1. monoclinic CaWN$_{3}$ in No. 12: r²SCAN C11 192 GPa, C12 95.9 GPa, C13 86.1 GPa, C22 217 GPa, C23 90.6 GPa, C33 179 GPa
2. orthorhombic iron(III) tantalate (FeTaO$_{4}$) in No. 65: r²SCAN+U distance between the nearest tantalum and oxygen atoms 1.96 Å, distance between the nearest iron and oxygen atoms 2.01 Å
3. tetragonal CrTaC$_{2}$ in No. 123, (110) face, thickness t = 10.8 Å: GGA-PBEsol (remark: doubtful) specific surface energy 1.6 J/m^2
4. monoclinic CsPu$_{2}$F$_{8}$ in No. 12: r²SCAN+U Pu 6d projected DOS at the Fermi level (states/eV per Pu atom) 0.020, Pu 5f projected DOS at the Fermi level (states/eV per Pu atom) 3.53, F 2p projected DOS at the Fermi level (states/eV per F atom) 0.042
5. chalcopyrite BeSnAs$_{2}$ in No. 122, (111) face: r²SCAN (remark: may be polar) specific surface energy 0.9 J/m^2
6. Cs3IrO4 in I4/mmm: r²SCAN maximum magnetic moment on an individual atom 0.67 Bohr magnetons, saturation magnetization 0.00 T, energy of the lowest non-ferromagnetic order relative to the ferromagnetic state -1 meV per magnetic atom
7. tetragonal YZr$_{2}$Nb in No. 123: r²SCAN number of electrons in occupied 4d states per Y atom 2.1, DOS-weighted average of E − E$_{F}$ over occupied Y 4d states -1.13 eV, number of electrons in occupied 4d states per Zr atom 3.1, DOS-weighted average of E − E$_{F}$ over occupied Zr 4d states -1.32 eV, number of electrons in occupied 4d states per Nb atom 4.4, DOS-weighted average of E − E$_{F}$ over occupied Nb 4d states -1.36 eV
8. GeAsS in Pnna, P on S's site: r²SCAN+rVV10 with HSE06 band edges ZPL of the conduction-band-to-defect transition (initial charge state 0) 1.44 eV, lattice relaxation energy for electron capture by the 0 charge state 0.20 eV, mean energy of the phonons coupled to electron capture by a center of charge 0 29 meV, lower bound to the Huang-Rhys S factor for electron capture at a centre in charge state 0 7.0, classical energy barrier to non-radiative electron capture by the defect in charge state 0 1.87 eV, E$_{em}$ (radiative e⁻ capture, initial charge 0) 1.23 eV
9. Ac2O2S in P-3m1: r²SCAN net magnetic moment μ 0.0 Bohr magnetons per atom
10. tetragonal BaPr$_{2}$MnS$_{5}$ in No. 140, temperature: 300 K: r²SCAN κ$_{ph}$ 1.3 W/(m·K), lattice thermal conductivity κ$_{pure}$ of isotopically pure material 1.3 W/(m·K), κ$_{lat}$ (grain size 100 nm) 1.0 W/(m·K), lattice contribution to the thermal diffusivity 0.79 mm²/s, C$_{V}$ 1.59 MJ/(m³ K), heat-capacity-weighted anharmonic linewidth (% of frequency) 3.8
11. tetragonal Y$_{2}$Zn$_{7}$Al in No. 115: r²SCAN V$_{zz}$ at the Y nucleus 3.93 ×10²¹ V/m², electric field gradient asymmetry η at the yttrium nucleus 0.06, V$_{zz}$ at the Al nucleus -1.20 ×10²¹ V/m², electric field gradient asymmetry η at the aluminum nucleus 0.00, size of the Al NMR quadrupolar coupling C$_{Q}$ 4.26 MHz, highest Al NQR frequency 1.28 MHz
12. Cs3RbAu2P2 in Pm: r²SCAN+rVV10 distance between the nearest gold and phosphorus atoms 2.40 Å, distance between the nearest rubidium and phosphorus atoms 3.53 Å, distance between the nearest cesium and phosphorus atoms 3.55 Å, distance between the nearest cesium and rubidium atoms 3.63 Å